{"compound": "YScO2S", "space_group": "P4mm", "system": "electrons", "method": "r2SCAN with spin–orbit coupling", "Seebeck coefficient at 900 K (doping 1e+18 per cm³) [μV/K]": -720, "Seebeck coefficient at 900 K (doping 1e+19 per cm³) [μV/K]": -523, "Seebeck coefficient at 900 K (doping 1e+20 per cm³) [μV/K]": -329, "Seebeck coefficient at 900 K (doping 1e+21 per cm³) [μV/K]": -164}
{"compound": "CsK2Sc(PO4)2", "space_group": "P-3m1", "system": "electrons", "method": "HSE06 with spin–orbit coupling", "Seebeck coefficient at 900 K (doping 1e+18 per cm³) [μV/K]": -718, "Seebeck coefficient at 900 K (doping 1e+19 per cm³) [μV/K]": -521, "Seebeck coefficient at 900 K (doping 1e+20 per cm³) [μV/K]": -327, "Seebeck coefficient at 900 K (doping 1e+21 per cm³) [μV/K]": -168}
{"compound": "ordered Hg₀.₅Zn₀.₅Te", "space_group": "#115", "system": "p-type carriers", "method": "HSE06 with spin–orbit coupling", "Seebeck coefficient at 900 K (doping 1e+18 per cm³) [μV/K]": 462, "Seebeck coefficient at 900 K (doping 1e+19 per cm³) [μV/K]": 388, "Seebeck coefficient at 900 K (doping 1e+20 per cm³) [μV/K]": 210, "Seebeck coefficient at 900 K (doping 1e+21 per cm³) [μV/K]": 79}
{"compound": "IrSi₃Sm", "space_group": "#107", "system": "p-type carriers", "method": "r2SCAN with spin–orbit coupling", "remark": "The undoped crystal's own electrons and holes change the coefficient by 10 μV/K or more up to 10²¹ per cm³ at 300 K, up to 10²¹ at 600 K and up to 10²¹ at 900 K, and the second set's often at heavier doping and lower temperature too. Those values hang on the overlap, and on giving electrons and holes the same relaxation time. In the DFT code and without spin-orbit coupling, HSE06 gives these bands no gap", "Seebeck coefficient at 900 K (doping 1e+18 per cm³) [μV/K]": 5, "Seebeck coefficient at 900 K (doping 1e+19 per cm³) [μV/K]": 5, "Seebeck coefficient at 900 K (doping 1e+20 per cm³) [μV/K]": 6, "Seebeck coefficient at 900 K (doping 1e+21 per cm³) [μV/K]": 7}